Cr2VP3 (11-20) (space group P6_3/mcm) by r2SCAN => surface energy σ 1.56 J/m²
ZnSr2Te2F2 (space group P-4m2) by r2SCAN => E above hull 26 meV atom⁻¹, atomisation energy per atom 4.16 eV per atom, density 5.27 g/cc, formation energy with SOC -2.532 eV per atom
NiAgF6 (space group P2_1/c) by r2SCAN+U => average Ag Bader charge 1.65 e, average Ni Bader charge 1.77 e, average F Bader charge -0.57 e
Cu6Ge5O18C (space group P1) by r2SCANh => calculated E_gap 3.21 eV
ordered Rb0.5K0.5Hg0.5Zn0.5As (space group P3m1) by r2SCAN+rVV10 => volume-normalised absorption cross-section of a small spherical particle in water over 400–700 nm 7.1 μm²/μm³, volume-normalised absorption cross-section of a small spherical particle in water over 700–1350 nm 3.4 μm²/μm³
LaPd2Te2 (space group Pnma) by r2SCAN => V/N 24.8 Å^3/atom
GaGd3N (space group Pm-3m) by r2SCAN => Fermi-level DOS projected onto Gd 5d orbitals (per eV per Gd atom) 0.48, Fermi-level DOS projected onto Gd 4f orbitals (per eV per Gd atom) 0.007, Fermi-level DOS projected onto Ga 4s orbitals (per eV per Ga atom) 0.00, Fermi-level DOS projected onto Ga 4p orbitals (per eV per Ga atom) 0.016, Fermi-level DOS projected onto N 2p orbitals (per eV per N atom) 0.029
Ni9S8 (space group C222) by r2SCAN => unscreened plasma frequency 1.35 eV, RMS Fermi velocity 1.27 ×10⁵ m/s, interconnect figure of merit ρλ 37.8 ×10⁻¹⁶ Ω m², lowest plasma frequency ωp 1.19 eV, maximum plasma energy ħω_p 1.47 eV, figure of merit ρλ along the optimal transport axis 35.0 ×10⁻¹⁶ Ω m²
ordered Ga0.75Al0.25P (space group I-42m), neutral missing Ga atom (VGa), gallium-rich environment, lattice site 4d at (x, y, z) = (0, 0.5, 0.25) by r2SCAN => E_form 4.84 eV
TaCuCa2O6 (space group P2_1/m) by r2SCAN => electric field gradient Vzz at Cu -19.2 ×10²¹ V/m², EFG asymmetry parameter η at the Cu site 0.04, magnitude of CQ(Cu) 102 MHz, highest ν_NQR(Cu) 51.1 MHz, electric field gradient Vzz at Ta 27.0 ×10²¹ V/m², EFG asymmetry parameter η at the Ta site 0.90
Cu2ZnSiTe2S2 (space group C2) by HSE06 + SOC => Seebeck coefficient S of the undoped material at 900 K -517 μV K⁻¹
Na5P3O10·6H2O (space group P-1) by r2SCAN+rVV10 => V/N 10.2 Å^3/atom
MoCaBa2O6 (space group I4/m) by DD-r2SCANH with spin-orbit coupling => calculated E_gap 4.33 eV
ordered Sr0.5Ca0.5Se0.5S0.5 (space group R3m) by r2SCAN+rVV10 => average on-site force constant of Sr 90 N/m, average on-site force constant of Ca 78 N/m, average on-site force constant of Se 87 N/m, average on-site force constant of S 82 N/m
MgGa2Se4 (magnesium gallium selenide) (space group I-42m) by r2SCAN+rVV10 => heat of formation -0.91 eV per atom
Si3C (space group P-3m1), As substituting for Si (next to 1 C), 16.7% As by r2SCAN => D(E) averaged from about 0.4 eV below to about 0.4 eV above EF 0.205 states/eV per atom
Ir3LaGe2 (11-21) (space group P6/mmm), top layer half a plane of Ir, then LaIr2Ge2 by r2SCAN => mean of the two principal surface stresses (tension positive) 2.6 N/m
Sn2Ni (111) (space group Fm-3m), without spin polarization by r2SCAN => surface energy σ 0.65 J/m²
Ga4CoSc (space group Cmcm) by r2SCAN => L* 81, a* value 0.00, CIELAB b* (+ yellow, − blue) -1, C* value in CIELAB color space 1
Ba2Pd6BiAs (space group R-3m) by r2SCAN (remark: metallic, and in good metals electrons carry most of the heat) => B/G 4.04, speed of sound (longitudinal) 3.51 km/s, shear-wave speed cs 1.52 km/s, average sound speed v_avg 1.71 km/s, Debye temperature θD 178 K, minimum lattice thermal conductivity 0.44 W m⁻¹ K⁻¹
SbO5As (space group C2/c), conduction electrons by HSE06 + SOC => maximum PF/τ at 300 K 2.7 ×10¹⁰ W/(m K² s), maximum PF/τ at 600 K 7.5 ×10¹⁰ W/(m K² s), maximum PF/τ at 900 K 13 ×10¹⁰ W/(m K² s)
MoNbN2 (space group P-3m1) by SCAN (remark: doubtful: it includes the strain energy of another functional's geometry) => heat of formation -0.82 eV per atom
SrTi4As6O24 (space group R-3) by r2SCAN (remark: without LO-TO splitting) => highest phonon wavenumber at q = 0 (without LO–TO splitting) 1002 1/cm
Ga2F3 (space group C2/m), external pressure of 4 GPa by GLLB-SC => calculated Eg (direct) 3.802 eV
NaLi2Zr3Rh3Sn3 (space group Imm2) by HSE06 => V/N 17.0 Å^3/atom
CrNa2N2 (space group Ibam) by PBEsol => heat of formation -0.41 eV per atom
cubic BaS(100) on hexagonal MoTe2(0001) by r2SCAN+rVV10 => ideal work of separation (W_sep) 0.374 J/m², d_min (film–substrate) 3.78 Å, interfacial dipole energy -0.382 eV
RhTlCsF6 (space group P312) by r2SCAN shifted to the HSE06 gap => direct absorption onset at α = 10 μm⁻¹ 0.97 eV
SnSbTe3 (space group P2_1/m), atomically thin sheet, 1 ML by rVV10 => energy of cleavage 0.46 J/m²
C4H9NO4Se (space group Pc), external pressure of 4.5 GPa by HSE06+D3(BJ) => V/N 8.2 Å^3/atom
Co5Na3O10 (space group Cm) by r2SCAN+U => mh* along a 6.0 m_e, hole effective mass along the b axis 12 m_e, mh* (⊥ ab plane) 14 m_e
ordered Sr0.5Ca0.5IBr (space group C2/m) by r2SCAN+rVV10 shifted to the HSE06 gap => n∞ 1.82, ε∞ 3.32, optical constant n at 589 nm 1.86, birefringence Δn at long wavelengths 0.029, birefringence at 589 nm 0.032, constringence 28